Calculated properties

At the rev-vdW-DF2 level, 3R-tungsten disulfide [R3m] shows a unit-cell volume (hexagonal axes, 9 atoms) of 161.8 Å³.

According to rev-vdW-DF2, Pb2CGe [P-6m2] has a volume of the conventional unit cell (Z = 1) of 104.9 Å³.

At the PBEsol level, LuZr3 [P-6m2] shows a unit-cell volume of 93.71 Å³, a number of formula units Z of 1 and a volume per atom of 23.43 Å³.

At the PBEsol level, Al4NP3 [P-4m2] shows a volume of the unit cell (Z = 1) of 138.6 Å³ and a volume per atom of 17.33 Å³.

According to r2SCAN, TiCoPtCu [F-43m] has a cell volume V (16 atoms) of 208.7 Å³ and a volume per atom of 13.05 Å³.

According to r2SCAN, Zr3MoRu2Si3 [Amm2] has a cell volume (18 atoms) of 289.7 Å³.

According to HSE06, Li2SrGeO4 [Pmn21] has a unit cell volume (16 atoms) of 195.0 Å³.

According to r2SCAN, BaLaSb [I4/mmm] has a unit cell volume of 464.0 Å³, a number of formula units Z of 4 and a volume per atom of 38.66 Å³.

At the PBEsol level, Ta3FePd [Cmme] shows a unit cell volume of 629.4 Å³, a number of atoms in the cell of 40 and a volume per atom of 15.73 Å³.

At the r2SCAN+SOC level, Mg2PtPd3 [Cmmm] shows a cell volume V of 185.0 Å³ and a number of formula units Z of 2.

According to r2SCAN, CsRbGa2O4 [I-4] has a unit-cell volume (16 atoms) of 273.0 Å³.

According to r2SCAN, NaTaSb2O8 [Cmmm] has a unit-cell volume (Z = 2) of 284.9 Å³.

At the r2SCAN level, CaMg14Hf [P-6m2] shows a cell volume V of 375.2 Å³ and a number of formula units Z of 1.

At the CHGNet 0.3.0 (machine-learned potential) level, Hg2SSe [P-4m2] shows a volume of the unit cell of 114.6 Å³ and a number of formula units Z of 1.

At the HSE06 level, YCu2ScTe4 [P2/m] shows a volume of the unit cell of 221.0 Å³ and a number of atoms in the cell of 8.

At the PET-MAD-S 1.6+D3(BJ) (machine-learned potential) level, Sn3SiO8 [P2/m] shows a unit cell volume of 130.8 Å³ and a number of formula units Z of 1.

At the r2SCAN+rVV10 level, Cs2Sn2IBr5 [Pmc21] shows a unit cell volume of 784.2 Å³ and a number of formula units Z of 2.

According to r2SCANh, Ba [Im-3m] has a cell volume (2 atoms) of 133.2 Å³.

At the MACE-MPA-0 (machine-learned potential) level, BaGa3Al [I4mm] shows a unit-cell volume of 233.2 Å³ and a number of atoms in the cell of 10.

According to EAM (force field), CoAg [R-3m] has a unit cell volume (hexagonal axes, 6 atoms) of 85.78 Å³.

At the r2SCAN+U level, CsCeIn2Br6 [R3] shows a unit cell volume (hexagonal axes, Z = 3) of 1280 Å³.

According to PBEsol, RhCuAg7 [Imm2] has a conventional cell volume of 282.8 Å³ and a number of formula units Z of 2.

According to r2SCAN, CoIrSb6 [Pccm] has a cell volume (Z = 8) of 1557 Å³.

At the r2SCAN level, CaPb4Te5 [I4/m] shows a unit cell volume of 691.2 Å³ and a number of atoms in the cell of 20.